First-principles data

SrVF6 (space group R-3m) by SevenNet-0 (machine-learned potential) → lowest zone-center optical phonon frequency (negative if imaginary) 21.37 cm⁻¹
ZrVAs (space group I4/mmm, tetragonal) by r2SCAN meta-GGA → bulk modulus 145 GPa
RbCrSnS₄ (space group Pm, monoclinic) by r²SCAN+rVV10 → number of 4p electrons per rubidium atom in filled states 6.0, centre of gravity of the occupied Rb 4p states with respect to the top of the valence band -10.54 eV, number of 3d electrons per chromium atom in filled states 4.6, centre of gravity of the occupied Cr 3d states with respect to the top of the valence band -1.68 eV, number of 5s electrons per tin atom in filled states 1.2, centre of gravity of the occupied Sn 5s states with respect to the top of the valence band -7.71 eV
BaCr(PO4)2 (space group P-3) by r²SCAN+U → basal-plane hole effective mass 3.8 m0, mh* along c 20 m0
Hf₂CuB₂ (space group Cmmm, orthorhombic) by TM → DOS near EF (about ±0.2 eV) 0.376 states/eV per atom
KZnMnCl₅ (space group C2/c, monoclinic) by r²SCAN+U+rVV10 → nearest-neighbour bond length d(Zn–Cl) 2.26 Å, nearest-neighbour bond length d(Mn–Cl) 2.43 Å, nearest-neighbour bond length d(K–Cl) 3.06 Å
LuCu₆Ta₇O₂₂ (space group C2, monoclinic), (010) facet by r²SCAN+U → surface energy σ 1.2 J/m²
K₂Al₂Po₃Te (space group Fmm2, orthorhombic) by HSE06 hybrid DFT → calculated band-gap energy 2.1 eV
C₁₃H₁₂BF₂N₃ (space group P1̄, triclinic) by r²SCAN+rVV10 → electron effective mass along an axis tilted 12 degrees from [110] 2.5 m0, electron effective mass along an axis tilted 18 degrees from [11̄0] 8.8 m0, electron effective mass at 5° from the normal to the ab plane 17 m0
Ta₂VO₆ (space group P3̄1m, trigonal) by HSE06 hybrid DFT → calculated minimum direct band gap 2.46 eV, calculated electronic band gap Eg with SOC included 2.45 eV
iron antimonate (space group I4₁md, tetragonal) by r²SCAN+U → calculated minimum direct band gap 2.01 eV
PbMgCdO₄ (space group Imma, orthorhombic) by r2SCAN meta-GGA → average Bader charge of Pb 2.08 e, average Bader charge of Mg 1.76 e, average Bader charge of Cd 1.27 e, average Bader charge of O -1.28 e